* HfTiO4 (space group I-4m2): PBEsol cell volume (12 atoms) 151.5 Å³
* Na3LiAl4O8 (space group C2): PBEsol unit cell volume 388.8 Å³, number of atoms in the cell 32
* zinc-blende AlP (space group F-43m): PBEsol conventional cell volume (Z = 4) 163.8 Å³
* LiV3O6 (space group No. 146): r2SCAN unit cell volume (hexagonal axes) 286.2 Å³, number of formula units Z 3
* Pd16B3 (space group No. 15): r2SCAN cell volume V (Z = 4) 1056 Å³
* Sr2Pb2HoCu3O8 (space group No. 14): r2SCAN+U cell volume 458.9 Å³, number of formula units Z 2
* Ba2Br5 (space group No. 72): optPBE-vdW unit cell volume 943.4 Å³, number of atoms in the cell 28
* TlI (space group No. 63): r2SCAN+rVV10 unit cell volume 308.1 Å³, number of atoms in the cell 8, volume per atom 38.51 Å³
* Ru2CoAl3 (space group No. 123): LDA conventional cell volume 74.03 Å³, number of formula units Z 1
* MnP-type CrP: PET-OMat-S (machine-learned potential) volume of the unit cell (8 atoms) 97.49 Å³
* chalcostibite CuSbS2 (space group No. 62): r2SCAN+D3(BJ) cell volume (16 atoms) 325.8 Å³
* Sn3I4Br2 (space group No. 43): r2SCAN conventional cell volume 3110 Å³, number of atoms in the cell 72
* BaRu2Ga5 (space group No. 71): PBEsol unit cell volume 307.5 Å³, number of atoms in the cell 16, volume per atom 19.22 Å³
* Ta3N (space group No. 182): r2SCAN unit cell volume (8 atoms) 117.9 Å³
* tetragonal BaC2: PET-OMAD-S (machine-learned potential) volume of the conventional unit cell 133.8 Å³, number of atoms in the cell 6, volume per atom 22.31 Å³
* W2S3Se (space group Pmn21): PET-OMAD-S+D3(BJ) (machine-learned potential) conventional cell volume 205.9 Å³, number of formula units Z 2